Calculated properties

| Crystal | Space group | Functional | Remark | Result |
|---|---|---|---|---|
| Ni7Nb | Fm-3m, #225 | DFT (PBEsol) | doubtful; another spin order may be lower | total spin moment 0.87 μB per formula unit |
| InNi2Th | Fm-3m, #225 | r2SCAN meta-GGA | - | magnetic moment 0.00 μB/formula unit |
| Al5Ca | P6/mmm, #191 | r2SCAN+rVV10 | - | magnetic moment per formula unit 0.00 μB |
| L12 FeCu3 | Pm-3m | r2SCAN meta-GGA | not the ground state | net moment per formula unit 2.97 μB |